{"compound": "Ag3CuZnBeSi2Se7S", "space_group": "#1", "method": "r2SCAN", "unit cell volume (Z = 1) [Å³]": 352.2, "volume per atom [Å³]": 22.01}